First-principles data

Crystal & Space group & Functional & Result \\
\hline
TiNb3 & Fm-3m & DFT (r2SCAN) & states at the Fermi level per eV per atom of its element (Ti 3d) 1.43; states at the Fermi level per eV per atom of its element (Nb 4d) 1.18 \\
Ni7Y3As4 & C2/m, monoclinic & DFT (r2SCAN) & states at the Fermi level per eV per atom of its element (Y 4d) 0.36; states at the Fermi level per eV per atom of its element (Ni 3d) 0.79; states at the Fermi level per eV per atom of its element (As 4s) 0.022; states at the Fermi level per eV per atom of its element (As 4p) 0.35 \\
CoTi10Sb5 & I422, tetragonal & DFT (r2SCAN) & states at the Fermi level per eV per atom of its element (Ti 3d) 1.04; states at the Fermi level per eV per atom of its element (Co 3d) 0.63; states at the Fermi level per eV per atom of its element (Sb 5s) 0.007; states at the Fermi level per eV per atom of its element (Sb 5p) 0.056 \\
CuPdTi2 & I4/mmm, tetragonal & DFT (r2SCAN) & states at the Fermi level per eV per atom of its element (Ti 3d) 1.04; states at the Fermi level per eV per atom of its element (Pd 4d) 0.26; states at the Fermi level per eV per atom of its element (Cu 3d) 0.15 \\
ZrTi2NiPd3As4 & Pm & DFT (r2SCAN) & states at the Fermi level per eV per atom of its element (Zr 4d) 0.20; states at the Fermi level per eV per atom of its element (Ti 3d) 0.47; states at the Fermi level per eV per atom of its element (Ni 3d) 0.18; states at the Fermi level per eV per atom of its element (Pd 4d) 0.080; states at the Fermi level per eV per atom of its element (As 4s) 0.004; states at the Fermi level per eV per atom of its element (As 4p) 0.071 \\
Al3Ta4Zr2C3 & C2/c, monoclinic & DFT (r2SCAN) & states at the Fermi level per eV per atom of its element (Zr 4d) 0.52; states at the Fermi level per eV per atom of its element (Ta 5d) 0.53; states at the Fermi level per eV per atom of its element (Al 3p) 0.12; states at the Fermi level per eV per atom of its element (C 2p) 0.082 \\
HfY4N5 & I4, tetragonal & DFT (r2SCAN) & states at the Fermi level per eV per atom of its element (Y 4d) 0.22; states at the Fermi level per eV per atom of its element (Hf 5d) 0.23; states at the Fermi level per eV per atom of its element (N 2p) 0.047 \\
InSr4O5 & I4, tetragonal & DFT (r2SCAN) & states at the Fermi level per eV per atom of its element (Sr 4d) 0.030; states at the Fermi level per eV per atom of its element (In 5s) 0.45; states at the Fermi level per eV per atom of its element (In 5p) 0.12; states at the Fermi level per eV per atom of its element (O 2p) 0.10 \\
CuSe2 & Pa-3 & DFT (r2SCAN) & states at the Fermi level per eV per atom of its element (Cu 3d) 0.49; states at the Fermi level per eV per atom of its element (Se 4p) 0.57 \\
Sn2Ga3Co5 & Cmcm, orthorhombic & DFT (r2SCAN) & states at the Fermi level per eV per atom of its element (Co 3d) 0.88; states at the Fermi level per eV per atom of its element (Ga 4s) 0.035; states at the Fermi level per eV per atom of its element (Ga 4p) 0.17; states at the Fermi level per eV per atom of its element (Sn 5s) 0.032; states at the Fermi level per eV per atom of its element (Sn 5p) 0.23 \\
AuY7S5 & Cmcm, orthorhombic & DFT (r2SCAN) & states at the Fermi level per eV per atom of its element (Y 4d) 0.74; states at the Fermi level per eV per atom of its element (Au 5d) 0.10; states at the Fermi level per eV per atom of its element (S 3p) 0.074 \\
Ca2RhPtN & P4/mmm & DFT (r2SCAN) & states at the Fermi level per eV per atom of its element (Ca 3d) 0.17; states at the Fermi level per eV per atom of its element (Rh 4d) 0.74; states at the Fermi level per eV per atom of its element (Pt 5d) 0.41; states at the Fermi level per eV per atom of its element (N 2p) 0.32 \\
Ga3Ta5B & P6_3/mcm, hexagonal & DFT (r2SCAN) & states at the Fermi level per eV per atom of its element (Ta 5d) 0.36; states at the Fermi level per eV per atom of its element (Ga 4s) 0.005; states at the Fermi level per eV per atom of its element (Ga 4p) 0.062; states at the Fermi level per eV per atom of its element (B 2p) 0.099 \\
Ga3Zn5La2 & Ibam, orthorhombic & DFT (r2SCAN) & states at the Fermi level per eV per atom of its element (La 5d) 0.60; states at the Fermi level per eV per atom of its element (La 4f) 0.072; states at the Fermi level per eV per atom of its element (Zn 3d) 0.009; states at the Fermi level per eV per atom of its element (Ga 4s) 0.021; states at the Fermi level per eV per atom of its element (Ga 4p) 0.26 \\
ZnRuHf2 & P4/mmm, tetragonal & DFT (r2SCAN) & states at the Fermi level per eV per atom of its element (Hf 5d) 0.35; states at the Fermi level per eV per atom of its element (Ru 4d) 0.14; states at the Fermi level per eV per atom of its element (Zn 3d) 0.010 \\
Ni2SrGeN & Cmcm, orthorhombic & DFT (r2SCAN) & states at the Fermi level per eV per atom of its element (Sr 4d) 0.20; states at the Fermi level per eV per atom of its element (Ni 3d) 0.62; states at the Fermi level per eV per atom of its element (Ge 4s) 0.041; states at the Fermi level per eV per atom of its element (Ge 4p) 0.34; states at the Fermi level per eV per atom of its element (N 2p) 0.47 \\
GaZnCu2Ca & Imm2, orthorhombic & DFT (r2SCAN) & states at the Fermi level per eV per atom of its element (Ca 3d) 0.44; states at the Fermi level per eV per atom of its element (Cu 3d) 0.10; states at the Fermi level per eV per atom of its element (Zn 3d) 0.011; states at the Fermi level per eV per atom of its element (Ga 4s) 0.055; states at the Fermi level per eV per atom of its element (Ga 4p) 0.73 \\